{"formula": "Mg3BN3", "sg": "P4/mmm", "case": "(110) surface, 6.5 Å film", "xc": "mTASK", "conduction band minimum below the vacuum level [eV]": 0.9}
{"formula": "AuCrO2", "sg": "Cmcm", "xc": "DD-r2SCANH", "largest on-site spin moment [Bohr magnetons]": 2.552}
{"formula": "YAl2Ge2", "sg": "P-3m1", "xc": "r2SCAN", "temperature coefficient of resistivity at 300 K [% per K]": 0.37, "volume resistivity at 77 K [micro-ohm cm]": 2.9, "ρ_wire (8 nm, 300 K, best of three axes) [micro-ohm cm]": 23, "electronic mean free path λ at T = 300 K weighted by contribution to the current [nm]": 9.7, "Drude lifetime τD at T = 300 K [fs]": 12, "Wiedemann–Franz electronic thermal conductivity at 300 K [W/(m K)]": 40}
{"formula": "strontium lanthanum selenide SrLa₂Se₄", "sg": "I4̄2d", "case": "at T = 600 K", "xc": "r2SCAN+rVV10", "frequency ω at which the normalized cumulative κL of 100 nm grains reaches 50% [cm-1]": 52, "frequency ω at which the normalized cumulative κL of 100 nm grains reaches 90% [cm-1]": 135}
{"formula": "manganese iridium germanide MnIrGe", "sg": "P6̄2m", "xc": "r2SCAN with spin–orbit coupling", "magneto-crystalline anisotropy energy density K_MCA [MJ/m³]": -3.78, "spin magnetization [T]": 1.04}
{"formula": "silver plutonium fluoride Ag₄PuF₁₀", "sg": "I4/m", "xc": "r2SCAN+U", "N(EF) [per eV per atom]": 0.47}
{"formula": "strontium gallium tungsten oxide Sr₂GaWO₆", "sg": "P2₁/c", "xc": "HSE06", "computed minimum direct energy gap [eV]": 1.44}
{"formula": "ScMg₃Pt₃ intermetallic", "sg": "Cmmm", "xc": "r2SCAN", "energy width ΔE of the hyperbolic window [eV]": 0.00, "mean interband ε″ (800–2500 nm)": 38}
{"formula": "InAsS₄", "sg": "I4̄", "xc": "SCAN+rVV10", "conduction-band effective mass [mₑ]": 0.83}
{"formula": "NaBa₂SiO₄F", "sg": "I4/mcm", "xc": "r2SCAN", "computed minimum direct energy gap [eV]": 4.55}
{"formula": "zinc indium selenide ZnIn₂Se₄", "sg": "P3m1", "xc": "r2SCAN+rVV10", "valence band effective density of states Nv at 300 K [cm^-3]": 7.9e+19, "splitting of the top two valence bands [eV]": 0.00}
{"formula": "barium calcium titanium hydride BaCa₂Ti₂H₁₄", "sg": "I4/mmm", "case": "electron carriers", "xc": "r2SCAN with spin–orbit coupling", "(S²σ/τ)_max at T = 300 K [×10¹⁰ W/(m K² s)]": 4.0, "(S²σ/τ)_max at T = 600 K [×10¹⁰ W/(m K² s)]": 9.6, "(S²σ/τ)_max at T = 900 K [×10¹⁰ W/(m K² s)]": 14}
{"formula": "kesterite Ag₂ZnSnTe₄", "xc": "HSE06", "heat of formation [eV atom⁻¹]": -0.3}
{"formula": "sodium aluminum telluride NaAlTe₂", "sg": "I4̄2d", "xc": "r2SCAN+rVV10", "dNN(Al–Te) [Å]": 2.61, "dNN(Na–Te) [Å]": 3.10}
{"formula": "C6H6CaCl2N2O", "sg": "Pc", "case": "holes", "xc": "r2SCAN with spin–orbit coupling", "remark": "The holes are so heavy that they may hop rather than move in bands, which the calculation assumes", "Seebeck coefficient at 600 K and a carrier concentration of 1e+18 cm⁻³ [uV/K]": 805, "Seebeck coefficient at 600 K and a carrier concentration of 1e+19 cm⁻³ [uV/K]": 607, "Seebeck coefficient at 600 K and a carrier concentration of 1e+20 cm⁻³ [uV/K]": 409, "Seebeck coefficient at 600 K and a carrier concentration of 1e+21 cm⁻³ [uV/K]": 213}
{"formula": "GaAlB3N5", "sg": "R3m", "case": "+1.5% biaxial strain in the (0001) plane, other dimensions held", "xc": "PBEsol", "min. optical phonon freq. at Γ (imag. as negative) [cm-1]": 127.0, "⟨ε∞⟩": 5.129, "n_avg (long-wavelength limit, mean over directions)": 2.265, "optical birefringence (extraordinary minus ordinary)": -0.009}